Computed values

PBEsol+DMFT at 600 K with a fixed double counting run on Co2NiZn (Pmma), double counting: fixed, kelvin: 600 finished: magnetic-ion character at the poorer band edge in DMFT, set to 0 if gapless or if a wide band determines the gap = 0.0 %
r²SCANh run on MnTcBr6 (P-31m) finished: mean atomic volume = 31.8 Å³/atom
PET-OMAD-S (machine-learned potential) run on ordered K1.75Na0.25S (P-43m) finished: aggregate shear-wave velocity VS = 2.290 km s⁻¹, elastic Debye temperature θD = 240.7 K
DFT (r2SCAN) run on CsTa(BO3)2 (R-3m) finished: high-frequency dielectric constant = 3.17, lowest optical phonon frequency at Γ = 64 cm⁻¹, frequency of the highest optical mode at the Γ point (LO–TO splitting included) = 1422 cm⁻¹, mean infrared-active phonon frequency = 168 cm⁻¹
PW91+SOC run on B19 MoPt finished: computed bandgap energy = 0.00 eV
DFT (r2SCAN) run on Mg5CuSn3 (P3m1) finished: D_calc = 4.09 g/cm3, energy above the convex hull of competing phases = 112 meV atom⁻¹, cohesive energy = 2.59 eV atom⁻¹, electronic density of states at the Fermi level N(EF) = 0.25 per eV per atom
r²SCAN+U run on BaSrFe2O6 (P4/mmm), v_O[0], O-rich finished: formation energy E_f = 0.23 eV
DFT (LDA) run on zinc-blende ZnS (F-43m), +6.75% shear strain between [001] and [110] finished: computed bandgap energy = 1.81 eV [lab value: unstrained ZnS (sphalerite, F-43m): band gap 3.7 eV (0 K)]
PET-MAD-S 1.6+D3(BJ) (machine-learned potential) run on ordered Mg0.5Zn0.5Se (P3m1) (remark: without LO-TO splitting) finished: maximum zone-center phonon frequency (no LO-TO splitting) = 302 cm⁻¹
PBE+D3(BJ) run on hexagonal GaTe (P63/mmc), sheet, 1 layer finished: cleavage energy Ecl = 0.31 J/m²
DFT-PBE run on Ag (Fm-3m), at 5 GPa finished: DOS within ~0.2 eV of EF = 0.253 states/eV per atom, average Fermi velocity = 14.52 10⁵ m/s
DFT (r2SCAN) run on Ra3Ba2Zr3O11 (P4mm) finished: computed bandgap energy = 3.64 eV
rev-vdW-DF2 run on Sr2SbI3 (C2/m) finished: D_calc = 4.11 g/cm3, energy above the convex hull of competing phases = 150 meV atom⁻¹
DFT (r2SCAN) run on CrSi2-type WAl2 (P6222) finished: total magnetic moment per atom = 0.00 μ_B/atom
an independent-particle absorption spectrum (r²SCAN, shifted to HSE06's gap) run on Na3SBr (Pm-3m), gap: HSE06, wavelength: 589, thickness: 500 finished: computed absorption onset offset E_onset − Eg = 0.01 eV, polarization-dependent absorption edge shift = 0.00 eV, optical absorption coefficient α at 589 nm = 0.00 per μm, maximum theoretical power conversion efficiency (PCE) of a solar absorber layer 500 nm thick = 0.8 %, Vd = 17.8
MACE-MPA-0 (machine-learned potential) run on K2Mg2SbAs (C2/c), Te_As, 1 in 4 finished: substitutional energy = -0.54 eV